Compound; Space group; Case; Theory; Lattice thermal conductivity [W/(m·K)]; κ_L (isotopically pure) [W/(m·K)]; κ_ph with boundary scattering for 100 nm grains [W/(m·K)]; Thermal diffusivity of the lattice [mm²/s]; C_V/V [MJ/(m³ K)]; Heat-capacity-weighted anharmonic linewidth (% of frequency)
TiAs₂O₇; P2₁/c; at 600 K; r²SCAN; 1.7; 1.7; 1.6; 0.65; 2.70; 5.7